Calculated properties

## AgCs₂Te₄V in Fddd
r2SCAN+rVV10 results
formation enthalpy: -0.75 eV per atom

## AlAs₀.₇₅P₀.₂₅/In₀.₃₇₅Al₀.₁₈₇₅Ga₀.₄₃₇₅As₀.₅P₀.₅ heterostructure on GaAs(001)
HSE06 + spin-orbit coupling results
conduction-band offset (In₀.₃₇₅Al₀.₁₈₇₅Ga₀.₄₃₇₅As₀.₅P₀.₅ minus AlAs₀.₇₅P₀.₂₅): 0.165 eV
valence-band offset (AlAs₀.₇₅P₀.₂₅ minus In₀.₃₇₅Al₀.₁₈₇₅Ga₀.₄₃₇₅As₀.₅P₀.₅): -0.390 eV
calculated bandgap of AlAs₀.₇₅P₀.₂₅: 1.941 eV
calculated bandgap of In₀.₃₇₅Al₀.₁₈₇₅Ga₀.₄₃₇₅As₀.₅P₀.₅: 1.715 eV

## GaMgS₄Y in Imma, T/K = 300
r2SCAN meta-GGA results
intragranular κ_lat along the a axis (grain size 100 nm): 3.5 W/(m·K)
b-axis κ_ph within one 100 nm crystallite: 3.3 W/(m·K)
lattice contribution to the thermal conductivity along c within one grain of size 100 nm: 2.8 W/(m·K)

## CuNiZr₄ in Cmmm
HSE06 hybrid DFT results
calculated bandgap energy: 0.00 eV

## InSe3 in P1
HSE06 + spin-orbit coupling results
intrinsic Seebeck coefficient along the direction of highest electrical conductivity at 900 K: -516 μV K⁻¹
Seebeck coefficient S of the undoped material at 900 K along the axis of second-highest conductivity: -610 μV K⁻¹
thermoelectric power of the undoped crystal along its least conducting principal axis at 900 K: 39 μV K⁻¹

## KO₄PbRh in Imma
r2SCAN meta-GGA results
m_e*[010]: 0.45 m₀
electron effective mass m_e* along the c direction: 0.75 m₀
electron effective mass along the a axis: 0.91 m₀

## Ag₂La₂Mg₃ in C2/m
r2SCAN meta-GGA results
450 nm reflectance: 59 %
550 nm reflectance: 64 %
633 nm reflectance: 66 %
650 nm reflectance: 66 %

## Al₂CuIr₂NiTi₂ in P-4m2
r2SCAN meta-GGA results
Ti-site V_zz: -0.18 ×10²¹ V/m²
quadrupole asymmetry parameter for titanium: 0.68
size of the Ti NMR quadrupolar coupling C_Q: 1.05 MHz
frequency of the uppermost Ti NQR line: 0.213 MHz
Ni-site V_zz: -0.10 ×10²¹ V/m²
quadrupole asymmetry parameter for nickel: 0.86

## Mg₂MnN₄Zr in P2/m
SevenNet-0 (machine-learned potential) results
compression modulus: 181 GPa

## Na2Mg(SO4)2·16H2O in P-1
r2SCAN+rVV10 results
effective mass of electrons: 0.55 m₀

## Mg₄Pt₂Rh in R-3m
r2SCAN meta-GGA results
electronic density of states N(E_F) with SO coupling: 0.30 per eV per atom
atomization energy per atom with SOC: 3.86 eV per atom

## CaGe₃Se₄ in Pm
r2SCAN+rVV10 results
mean Bader basin volume V_Bader of Ca: 13.7 Å³
mean Bader basin volume V_Bader of Ge: 19.6 Å³
mean Bader basin volume V_Bader of Se: 30.1 Å³

## alpha-GaN, complex of a nitrogen vacancy defect and a substitutional oxygen impurity at the nitrogen site
HSE06 hybrid DFT results
E_bind for E_F at the VBM (> 0 is attractive): -1.21 eV
E_bind for E_F at midgap (> 0 is attractive): -0.39 eV
E_bind for E_F at the CBM (> 0 is attractive): 0.89 eV
E_bind for neutral pair from neutral constituents (> 0 is attractive): 0.89 eV

## Ag₂O₇W₂ in P-1, substitutional terbium impurity at the silver site, Wyckoff site 2i, x = 0.22, y = 0.83, z = 0.54
DD-RSH-CAM results
remark: further charges may be stable; 4f levels left out
E(+/2+) - E_VBM: 3.00 eV
E_CBM - E(+/2+): 0.99 eV
E(0/+) - E_VBM: 3.14 eV
E_CBM - E(0/+): 0.84 eV

## Al₄Gd₄O₁₁ in P1
r2SCAN meta-GGA results
pressure coefficient of the band gap dE_g/dP: 6.9 meV/GPa
calculated volume deformation potential of the band gap a_V: -1.21 eV
calculated dE_g^dir/d ln V: -1.39 eV
log-log slope of magnetic moment versus volume: 0.02
bulk modulus (K): 176 GPa

## CaO₁₂Rb₄U₃ in Im-3m
r2SCAN meta-GGA results
calculated bandgap energy: 2.32 eV

## Al₄Ga₂O₉ in P-3c1
r2SCAN meta-GGA results
electron DOS mass m_de: 0.38 m₀
conduction-band effective DOS at room temperature: 5.8e+18 per cm³
gap to the next-higher conduction band: 0.95 eV
effective mass (holes): 3.0 m₀
density-of-states mass m_d* for holes: 8.2 m₀
effective valence band density of states (300 K): 5.9e+20 per cm³

## AlFe₆Sc₁₂ in Im-3
r2SCAN meta-GGA results
ω_p: 1.63 eV
rms Fermi velocity ⟨v_F²⟩^(1/2): 1.47 ×10⁵ m/s
λ × ρ_0: 29.2 ×10⁻¹⁶ Ω m²
spin polarization P of the electric current: 9 %

## sinoite (N₂OSi₂), complex of a substitutional boron impurity at the silicon site and a substitutional boron impurity at the silicon site
HSE06 hybrid DFT results
remark: the host may rearrange around B_Si–B_Si(0)
E(-/0) - E_VBM: 1.77 eV
E_CBM - E(-/0): 4.84 eV

## In₄Rh₅Sn in P4/mmm
r2SCAN meta-GGA results
compression modulus: 169 GPa

## RbUCl6 in R-3m
r2SCAN+U shifted to the HSE06 gap results
direct absorption edge (α = 1 μm⁻¹): 3.76 eV
calculated onset–gap separation (E_onset − E_gap): 0.28 eV
direct absorption edge (α = 10 μm⁻¹): 4.02 eV
optical absorption coefficient for vertical transitions at a wavelength of 589 nm: 0.00 per μm
η_max of an ideal 0.5 μm thick solar cell (direct transitions only): 0.4 %

## Ca₂Cu₃Ge₄Ru in P-4m2
r2SCAN meta-GGA results
DOS at the Fermi level: 0.49 per eV per atom

## EuScO3 in Pnma
r2SCAN meta-GGA results
elastic constant C44: 91.6 GPa
elastic constant C55: 78.6 GPa
elastic constant C66: 96.9 GPa

## CdMg₂Se₄Zn in Amm2
PET-OMAD-S+D3(BJ) (machine-learned potential) results
atomic volume: 24.8 Å^3/atom

## Ge₃Mg₂S₆Zn in P2/m, 9 GPa
DFT (PBEsol) results
density of states within about 0.4 eV of the Fermi energy: 0.068 states/eV per atom

## AuCuZn₆ in P-1
r2SCAN meta-GGA results
compression modulus: 105 GPa

## Sr6ScAl(BO3)6 in R-3, at 600 K
r2SCAN meta-GGA results
a-axis phonon thermal conductivity κ_ph: 1.5 W/(m·K)
b-axis lattice thermal conductivity: 1.5 W/(m·K)
lattice thermal conductivity κ_l in the c direction: 2.1 W/(m·K)

## CsNb₁₆Si₄Te₁₆ in C2/m
r2SCAN+rVV10 results
magnetic moment: 0.00 μB per atom

## HNaO₇P₂Zn in P-1, T/K = 300
r2SCAN meta-GGA results
size of cubic forces relative to harmonic forces in per cent for classical thermal motion: 14
100 × τ_4ph⁻¹/τ_total⁻¹ for heat-carrying modes: 17
tunnelling contribution as a percentage of thermal conductivity: 29

## NiRh₂S₄ in C2/m
PBEsol+DMFT at 600 K with a fixed double counting, paramagnetic results
energy gap from paramagnetic DMFT: 0.0 eV
DFT+DMFT mass enhancement factor: 1.94
DMFT Sommerfeld coefficient C_el/T per formula unit: 20.8 mJ/(mol K²)
max. local √⟨m_z²⟩ (DMFT): 1.20 μB
max. long-lived local moment m_z (DMFT, PM phase): 0.53 μB

## Al0.125Ga0.875N/GaN on ZnO(0001)
HSE06 + spin-orbit coupling results
conduction-band offset (GaN minus Al₀.₁₂₅Ga₀.₈₇₅N): -0.139 eV
calculated bandgap of Al₀.₁₂₅Ga₀.₈₇₅N: 3.247 eV
calculated bandgap of GaN: 3.036 eV

## LaScO₃(100) [Pnma] on an InGaSb₂(100) [P-4m2] [zincblende (110)] substrate
r2SCAN+rVV10 results
W_sep: 0.47 J/m^2
shortest interfacial contact distance: 2.23 angstrom
interfacial dipole: -0.85 eV